Calculated properties

RhIrAsO6 in P-31c, #163 | r²SCAN | magnetic moment per formula unit 0.96 μB
LiTl2MoF6 in Fm-3m | r²SCAN+U | magnetic moment per formula unit 3.0 μB
CoGaS2Cl in C222, #21 | r²SCAN | magnetic moment per formula unit 0.00 μB
CuAl2-type iron digermanide | MS-PBEl (remark: other calculations of this phase find no net moment) | magnetic moment per formula unit 1.26 μB
Co4PtNi in P-6m2, #187 | DFT-LDA (remark: another spin order may be lower) | magnetic moment per formula unit 7.89 μB
Co24OsPt23 in Cm, #8 | r²SCAN | magnetic moment per formula unit 56.94 μB
Li2CdPb in F-43m, #216 | r²SCAN | magnetic moment per formula unit 0.00 μB
Fe2AgAl3 in P4/mmm, #123 | HSE03 (remark: other calculations of this phase find no net moment) | magnetic moment per formula unit 1.06 μB
TlBiHg2Te4 in P-3m1, #164 | r²SCAN+rVV10 | magnetic moment per formula unit 0.00 μB
Y6IrO12 in R-3, #148 | N12 (remark: other calculations of this phase find no net moment) | magnetic moment per formula unit 3.00 μB
VFeCoGa in P42/mmc, #131 | r²SCAN (remark: another spin order may be lower) | magnetic moment per formula unit 1.00 μB
Al2ZrO5 in Cmcm | r²SCAN | magnetic moment per formula unit 0.00 μB